Simulation summary

When a pair made of a strontium vacancy defect and titanium-site scandium in tetragonal strontium titanium trioxide is calculated with HSE06 (remark: sensitive to the host's soft mode; the perfect host can distort, which the reference lacks; the host may rearrange around Sc_Ti–v_Sr(0)), the transition level above valence band (0/-3) is 0.72 eV.